| Compound | Symmetry | Case | Method | Remark | Result |
|---|---|---|---|---|---|
| Y3Cu2Zn4 | C2/m, #12 | - | r2SCAN | - | bulk modulus B0 74 GPa |
| Sr3Al | Pnma, #62 | - | r2SCAN | - | magnetization 0.065 T; P(EF) 84 % |
| Fe2OCl2 | Fddd, #70 | - | r²SCAN+U shifted to the HSE06 gap | - | zero-frequency electronic refractive index 1.99; ε∞ 3.96; real part of the complex refractive index at 589 nm 2.04; long-wavelength Δn 0.035; birefringence Δn at 589 nm 0.036; Abbe number Vd 25 |
| Tb3MnB7 | Cmcm, #63 | (100) slab, top layer Tb3MnB7, then Tb3MnB7 | r2SCAN | - | electron work function 3.60 eV |
| K4RuH6 | R-3c, #167 | - | r2SCAN | - | valence-band separation Ev1 − Ev2 0.00 eV |
| Rb3NpBr6 | P21/c | - | r²SCAN+U | - | distance between the nearest neptunium and bromine atoms 2.91 Å; distance between the nearest rubidium and bromine atoms 3.36 Å |
| Sr15Sc32SnO64 | Fmm2, #42 | - | r2SCAN | - | total magnetic moment per atom 0.00 Bohr magnetons per atom |
| ordered MgSe0.8S0.2 | Immm, #71 | - | r2SCAN | - | formation energy -1.50 eV atom⁻¹ |
| a-Si-La-O (cation ratio Si:La = 66:34) | - | - | r²SCAN+rVV10 | a learned potential made the glass; this method failed its lab check; its conductivities tend to be low | κAF(100 K) 0.353 W m⁻¹ K⁻¹; κAF(150 K) 0.465 W m⁻¹ K⁻¹; κAF(200 K) 0.542 W m⁻¹ K⁻¹; κAF(250 K) 0.598 W m⁻¹ K⁻¹; κAF(400 K) 0.700 W m⁻¹ K⁻¹; κAF(500 K) 0.737 W m⁻¹ K⁻¹ |
| Tl3PaGe2Te6 | C2/m, #12 | - | r²SCAN+rVV10 shifted to the HSE06 gap | - | refractive index at 589 nm at 8° to the c axis 4.74; refractive index at 589 nm nearly normal to the bc plane 5.49; nb(589 nm) 5.48 |
| Hf(SO4)2 (hafnium sulfate) | Pnma, #62 | - | r2SCAN | - | EFG tensor eigenvalue Vzz for Hf -9.76 ×10²¹ V/m²; Hf quadrupolar asymmetry parameter ηQ 0.78; absolute value of the nuclear quadrupole coupling constant of hafnium 795 MHz; highest Hf NQR frequency 159 MHz |
| Fe0.75Sn0.25Pt3 | Pm-3m | random alloy | r2SCAN | - | atomic volume 15.1 Å³ per atom |